Computed values

r2SCAN run on CrFeRh2 (I-4m2, #119) finished: CIELAB lightness = 83, CIELAB a* = 3, CIELAB b* (+ yellow, − blue) = -1, chroma C* = 4